DFT results

[r2SCAN] Mg1 O16 P4 Sn2 Sr2 Zn2 [#1]: mean net atomic charge of Sr from Bader analysis = 1.70 e, mean net atomic charge of Mg from Bader analysis = 1.77 e, mean net atomic charge of Zn from Bader analysis = 0.77 e, mean net atomic charge of Sn from Bader analysis = 1.42 e, mean net atomic charge of P from Bader analysis = 3.87 e, mean net atomic charge of O from Bader analysis = -1.56 e